Simulation summary

Q: What does r2SCAN give for a single zinc impurity atom in Ni<sub>20</sub>Ta<sub>3</sub>B<sub>6</sub> (No. 225) (remark: it replaces Ta; with a chemical potential of -1.67 eV for the replaced atom)?
A: The solution enthalpy referenced to the pure solute element is -0.56 eV.

Q: What does r2SCAN give for a single antimony impurity atom in Ir<sub>3</sub>Si<sub>4</sub> (No. 62) (remark: it replaces Si; with a chemical potential of -0.45 eV for the replaced atom)?
A: The solution enthalpy referenced to the pure solute element is 1.18 eV.

Q: What does r2SCAN give for a single gallium impurity atom in hexagonal close-packed elemental ruthenium (remark: it replaces Ru)?
A: The solution enthalpy referenced to the pure solute element is -0.05 eV, the ΔH<sub>soln</sub> (at solute saturation) is 0.61 eV, the solute relaxation volume is 0.9 Å³ per solute atom and the vacancy–solute binding energy at the most strongly binding neighbor site is 0.33 eV.

Task: estimate the r2SCAN result for a dilute Ge solute in PbOsO3 (Fd-3m) (remark: it replaces Os; with a chemical potential of 0.0 eV for the replaced atom).
Answer: solution enthalpy referenced to the pure solute element -1.86 eV

Q: What does r2SCAN give for a dilute Zn solute in Pd2Si (P-62m) (remark: it replaces Si; with a chemical potential of -1.28 eV for the replaced atom)?
A: The solution enthalpy referenced to the pure solute element is -0.83 eV.

Q: What does r2SCAN give for a dilute Si solute in Zr3GaC2 (P63/mmc) (remark: it replaces Ga; with a chemical potential of -0.84 eV for the replaced atom)?
A: The solution enthalpy referenced to the pure solute element is -0.96 eV.

Q: What does r2SCAN give for a single phosphorus impurity atom in alpha-pentatantalum trisilicide (remark: it replaces Si; with a chemical potential of -1.54 eV for the replaced atom)?
A: The solution enthalpy referenced to the pure solute element is -1.74 eV.

Task: estimate the r2SCAN result for a single gallium impurity atom in V<sub>5</sub>Ge<sub>3</sub> (No. 140) (remark: it replaces Ge; with a chemical potential of -0.61 eV for the replaced atom).
Answer: solution enthalpy referenced to the pure solute element -0.58 eV